Simulation summary

Within r2SCAN meta-GGA, Cu₂GaAlSe₂S₂ (C2, no. 5) is found to have a per-atom electron population of the occupied Se(4p) states of 4.7, a DOS-weighted average of E − E_VBM over occupied Se 4p states of -3.73 eV, a per-atom electron population of the occupied S(3p) states of 4.8 and a DOS-weighted average of E − E_VBM over occupied S 3p states of -4.35 eV. CsBiHgBr₆ (P312, no. 149) was studied in r²SCAN+rVV10, where its per-atom electron population of the occupied Cs(5p) states equals 6.0, its DOS-weighted average of E − E_VBM over occupied Cs 5p states equals -6.55 eV, its per-atom electron population of the occupied Bi(6s) states equals 2.0, its DOS-weighted average of E − E_VBM over occupied Bi 6s states equals -9.09 eV, its per-atom electron population of the occupied Bi(6p) states equals 2.0 and its per-atom electron population of the occupied Hg(5d) states equals 10. Within r²SCAN+U, BaPrMn2O6 (P4/mmm) is found to have a per-atom electron population of the occupied O(2p) states of 5.1 and a normalized first moment of the occupied O 2p projected density of states about EF of -3.29 eV. Within r²SCAN+rVV10, SnON (C2/m, no. 12) is found to have a per-atom electron population of the occupied N(2p) states of 3.0 and a DOS-weighted average of E − E_VBM over occupied N 2p states of -6.74 eV.